Simulation summary

O$_{15}$Ru$_{4}$Sr$_{5}$ (P$\bar{3}$c1)
functional: DFT-r2SCAN
energy offset ΔE to the next same-spin valence band: 0.00 eV